compound	space group	method	result
ZrPd2Al3	P6/mmm, No. 191	r²SCAN	unit cell volume (Z = 1) 98.46 Å³
InBGaAl2As5	R3m, No. 160	r²SCAN	unit-cell volume (hexagonal axes) 664.1 Å³; number of formula units Z 3
CuAu-type NbIr	-	revPBE	unit cell volume 32.67 Å³; number of formula units Z 1
Co4Ni4AsP3	I4mm, No. 107	MACE-MPA-0 (machine-learned potential)	cell volume 277.1 Å³; number of formula units Z 2
FeB2	Pnma, No. 62	r²SCAN	cell volume V (Z = 4) 84.93 Å³; volume per atom 7.077 Å³
BaLaZn2Ga2	P-3m1	HSE03	volume of the unit cell 157.3 Å³; number of atoms in the cell 6; volume per atom 26.21 Å³
Li2MgIn	Fm-3m, No. 225	r²SCAN	unit-cell volume 297.6 Å³; number of formula units Z 4
CsPaO3	Pm-3m	r²SCAN	cell volume (5 atoms) 86.95 Å³
NbNiB4	Cmmm, No. 65	PET-OMat-S (machine-learned potential)	unit cell volume 205.3 Å³; number of atoms in the cell 24
NiPdRh4S8	F-43m	MACE-MPA-0 (machine-learned potential)	conventional cell volume (56 atoms) 956.1 Å³
PbRu2SnO6	P4/mmm, No. 123	PBE	unit cell volume (Z = 1) 125.7 Å³; volume per atom 12.57 Å³
Pb3SSeTe	P21/m	HSE06	cell volume (Z = 2) 425.7 Å³